First-principles data

Within HSE06+D3, HgCd2Se2S [Cmc21] is found to have a theoretical direct band gap of 1.25 eV, a ρ_calc of 6.37 g/cm^3 and an energy relative to competing phases of 21 meV/atom.